{"compound": "B2 CdSc", "method": "r2SCAN", "unit-cell volume (2 atoms) [Å³]": 43.70}
{"compound": "BaO2Pt", "space_group": "R-3m", "method": "PBEsol", "unit-cell volume (hexagonal axes) [Å³]": 270.1, "number of atoms in the cell": 12, "volume per atom [Å³]": 22.51}
{"compound": "Si5C", "space_group": "P3m1", "method": "optPBE-vdW", "unit-cell volume (6 atoms) [Å³]": 103.2, "volume per atom [Å³]": 17.20}
{"compound": "ThBiPo", "space_group": "P4/nmm", "method": "r2SCAN+rVV10", "unit-cell volume (6 atoms) [Å³]": 195.2, "volume per atom [Å³]": 32.53}
{"compound": "NiAs-type AuSn", "method": "r2SCAN", "unit-cell volume (4 atoms) [Å³]": 91.97}
{"compound": "HKO3S", "space_group": "P-1", "method": "r2SCAN", "unit-cell volume [Å³]": 161.4, "number of atoms in the cell": 12}
{"compound": "Ag5Au", "space_group": "P4/mmm", "method": "PBEsol", "unit-cell volume (Z = 1) [Å³]": 100.1}
{"compound": "CaP2Si", "space_group": "Fdd2", "method": "r2SCANh", "unit-cell volume (32 atoms) [Å³]": 697.6, "volume per atom [Å³]": 21.80}
{"compound": "CeCsO2", "space_group": "P4/mmm", "method": "PBE", "unit-cell volume [Å³]": 95.32, "number of atoms in the cell": 4, "volume per atom [Å³]": 23.83}
{"compound": "nickel diselenide", "space_group": "Pa-3", "method": "PET-OMat-S (machine-learned potential)", "unit-cell volume [Å³]": 210.2, "number of atoms in the cell": 12}
{"compound": "copper manganite", "space_group": "Imma", "method": "r2SCAN", "unit-cell volume (28 atoms) [Å³]": 296.5, "volume per atom [Å³]": 10.59}
{"compound": "Nb2Se8SnW", "space_group": "Imm2", "method": "LDA", "unit-cell volume [Å³]": 530.1, "number of atoms in the cell": 24, "volume per atom [Å³]": 22.09}
{"compound": "F6MgPt", "space_group": "R-3", "method": "r2SCAN", "unit-cell volume (hexagonal axes, Z = 3) [Å³]": 294.0, "volume per atom [Å³]": 12.25}
{"compound": "Ag8Si", "space_group": "I4/mmm", "method": "PBEsol", "unit-cell volume [Å³]": 294.4, "number of atoms in the cell": 18}
{"compound": "WSe5", "space_group": "P21", "method": "r2SCAN+rVV10", "unit-cell volume (24 atoms) [Å³]": 633.4}
{"compound": "antifluorite Li2S", "space_group": "Fm-3m", "method": "vdW-DF2", "unit-cell volume [Å³]": 196.4, "number of formula units Z": 4}
{"compound": "Cu5In", "space_group": "P-6m2", "method": "r2SCAN", "unit-cell volume [Å³]": 81.33, "number of formula units Z": 1}
{"compound": "Fe4Ni2PdPt", "space_group": "Pmm2", "method": "PBEsol", "unit-cell volume [Å³]": 96.89, "number of atoms in the cell": 8}
{"compound": "zinc-blende ZnTe", "method": "LDA", "unit-cell volume [Å³]": 215.8, "number of atoms in the cell": 8, "volume per atom [Å³]": 26.97}
{"compound": "lithium tetrafluoroborate", "space_group": "I-4", "method": "r2SCAN", "unit-cell volume [Å³]": 177.8, "number of atoms in the cell": 12, "volume per atom [Å³]": 14.82}
{"compound": "MnRhS4", "space_group": "P21/c", "method": "PBEsol", "unit-cell volume [Å³]": 166.0, "number of atoms in the cell": 12}
{"compound": "Pb2TeSe", "space_group": "Pmma", "method": "r2SCAN-L", "unit-cell volume [Å³]": 263.7, "number of formula units Z": 2}
{"compound": "Se3Sr4Te", "space_group": "I4/mmm", "method": "PET-OMAD-S (machine-learned potential)", "unit-cell volume [Å³]": 502.0, "number of formula units Z": 2}
{"compound": "PdRuSi2", "space_group": "P21", "method": "r2SCAN", "unit-cell volume [Å³]": 105.8, "number of atoms in the cell": 8, "volume per atom [Å³]": 13.22}
{"compound": "HgMg2Se4Zn", "space_group": "P3m1", "method": "r2SCAN", "unit-cell volume [Å³]": 209.2, "number of formula units Z": 1, "volume per atom [Å³]": 26.15}
{"compound": "Cu4Ge2Ti3", "space_group": "P-62m", "method": "optB88-vdW", "unit-cell volume [Å³]": 129.4, "number of formula units Z": 1, "volume per atom [Å³]": 14.38}
{"compound": "BiLi4Sb3Sr4", "space_group": "I4mm", "method": "HSE12", "unit-cell volume (Z = 2) [Å³]": 672.8, "volume per atom [Å³]": 28.03}
{"compound": "CaBiO2I", "space_group": "I4mm", "method": "r2SCAN", "unit-cell volume (10 atoms) [Å³]": 215.4}
{"compound": "Ag4OS5", "space_group": "C2", "method": "r2SCAN", "unit-cell volume (20 atoms) [Å³]": 390.1}
{"compound": "platinum diselenide", "space_group": "P-3m1", "method": "BLYP", "remark": "it relaxed far from the starting structure", "unit-cell volume (3 atoms) [Å³]": 137.9, "volume per atom [Å³]": 45.96}
{"compound": "SnPbSSe", "space_group": "R3m", "method": "r2SCAN", "unit-cell volume (hexagonal axes, 12 atoms) [Å³]": 323.7}
{"compound": "Mg2N2Sr", "space_group": "P63/mmc", "method": "r2SCAN+rVV10", "unit-cell volume [Å³]": 284.2, "number of formula units Z": 4}